First-principles data

MgO (P3m1) was studied in BEEF-vdW, where its cell volume V (Z = 6) equals 147.5 Å³.

Within DFT-r2SCAN, tetragonal Ti2CrRh (P4/mmm, tetragonal) is found to have a cell volume V of 57.44 Å³ and a number of atoms in the cell of 4.